DFT results

Formula & Symmetry & Case & Functional & Adsorption energy of H by the try's functional [eV] & Adsorption energy of Cl by the try's functional [eV] & Adsorption energy of H less that of Cl by the try's functional [eV] \\
\hline
AuSbTe & C2/c & (110) slab, slab: large & r2SCAN+rVV10 & 0.45 & -0.16 & 0.60 \\